| Formula | Symmetry | Case | Method | Result |
|---|---|---|---|---|
| CoRuP | P4/nmm | - | r²SCAN | colour CIELAB (L*) 81; colour CIELAB (a*) -1; colour CIELAB (b*) 5; colour CIELAB (C*) 6 |
| HfZrP | Pnma | - | r²SCAN | mean Bader charge (Hf) 0.78 e; mean Bader charge (Zr) 1.18 e; mean Bader charge (P) -1.95 e |
| CoCm₂(SO₄)₂(TeO₃)₂ | P1̄ | - | r²SCAN+U | electron effective mass 26.00 m_e |
| AuSCl5 | P21/c | - | HSE06 | computed least direct gap 2.93 eV; computed band gap with spin-orbit coupling 2.93 eV; computed least direct gap with spin-orbit coupling 2.95 eV |
| Ba₃Ca₂Si₂N₆ | C2/c | electrons as charge carriers | HSE06 + SOC | Seebeck coefficient at 900 K (doping 1e+18 per cm³) -564 μV/K; Seebeck coefficient at 900 K (doping 1e+19 per cm³) -367 μV/K; Seebeck coefficient at 900 K (doping 1e+20 per cm³) -181 μV/K |
| chalcopyrite CdSnAs2 | I-42d | -0.8% biaxial strain in the (110) plane | PBEsol | volume 27.7 Å³/atom |
| calcium magnesium pyrophosphate | P1̄ | 300 K | r²SCAN | frequency below which heat is carried in 100 nm grains (50%) 107 cm-1; frequency below which heat is carried in 100 nm grains (90%) 319 cm-1 |
| (110)-oriented ordered AgGaTe₁.₅Se₀.₅ surface | C2 | outermost layer Ag, subsurface Te, from the bulk band edges | r²SCAN+rVV10 | surface ionization energy 5.17 eV |